Within r2SCAN, 3R-Ni<sub>19</sub>Pr<sub>5</sub> is found to have a plasma frequency of 2.49 eV, a rms Fermi velocity of 2.24 ×10⁵ m/s, a resistivity times mean free path of 19.5 ×10⁻¹⁶ Ω m², a lowest plasma frequency of 2.00 eV, a highest plasma frequency of 2.70 eV and a resistivity times mean free path along best axis of 17.0 ×10⁻¹⁶ Ω m².

Within r2SCAN, tetragonal CoNi<sub>3</sub>P<sub>4</sub>Y<sub>2</sub> in P-4m2 is found to have a plasma frequency of 3.49 eV, a rms Fermi velocity of 5.76 ×10⁵ m/s, a resistivity times mean free path of 24.4 ×10⁻¹⁶ Ω m², a lowest plasma frequency of 2.81 eV, a highest plasma frequency of 3.79 eV and a resistivity times mean free path along best axis of 20.7 ×10⁻¹⁶ Ω m².

Within r2SCAN, monoclinic La<sub>2</sub>S<sub>4</sub>ScY in P2/m is found to have a plasma frequency of 5.05 eV, a rms Fermi velocity of 6.90 ×10⁵ m/s, a resistivity times mean free path of 14.0 ×10⁻¹⁶ Ω m², a lowest plasma frequency of 4.93 eV, a highest plasma frequency of 5.24 eV and a resistivity times mean free path along best axis of 12.9 ×10⁻¹⁶ Ω m².

Within r2SCAN+rVV10, orthorhombic AgCuGe<sub>2</sub>Te<sub>4</sub> in Fmm2 is found to have a plasma frequency of 2.92 eV, a rms Fermi velocity of 6.54 ×10⁵ m/s, a resistivity times mean free path of 45.1 ×10⁻¹⁶ Ω m², a lowest plasma frequency of 1.11 eV, a highest plasma frequency of 4.75 eV and a resistivity times mean free path along best axis of 19.7 ×10⁻¹⁶ Ω m².

monoclinic Au<sub>2</sub>ScZr in Pm was studied in r2SCAN, where its plasma frequency equals 3.20 eV, its rms Fermi velocity equals 3.52 ×10⁵ m/s, its resistivity times mean free path equals 18.3 ×10⁻¹⁶ Ω m², its lowest plasma frequency equals 2.00 eV, its highest plasma frequency equals 4.38 eV and its resistivity times mean free path along best axis equals 10.1 ×10⁻¹⁶ Ω m².

Within r2SCAN, Nb5Se8 in C2/m is found to have a plasma frequency of 1.63 eV, a rms Fermi velocity of 2.49 ×10⁵ m/s, a resistivity times mean free path of 50.7 ×10⁻¹⁶ Ω m², a lowest plasma frequency of 1.17 eV, a highest plasma frequency of 2.27 eV and a resistivity times mean free path along best axis of 26.8 ×10⁻¹⁶ Ω m².

Within r2SCAN, triclinic Al<sub>2</sub>Ga<sub>3</sub>Zn in P-1 is found to have a plasma frequency of 10.09 eV, a rms Fermi velocity of 14.0 ×10⁵ m/s, a resistivity times mean free path of 7.11 ×10⁻¹⁶ Ω m², a lowest plasma frequency of 9.46 eV, a highest plasma frequency of 10.80 eV and a resistivity times mean free path along best axis of 6.33 ×10⁻¹⁶ Ω m².

Within r2SCAN, orthorhombic Al<sub>3</sub>Mg<sub>2</sub>Mn in Cmcm is found to have a plasma frequency of 3.32 eV, a rms Fermi velocity of 4.92 ×10⁵ m/s, a resistivity times mean free path of 24.0 ×10⁻¹⁶ Ω m², a lowest plasma frequency of 2.30 eV, a highest plasma frequency of 3.89 eV and a resistivity times mean free path along best axis of 17.9 ×10⁻¹⁶ Ω m².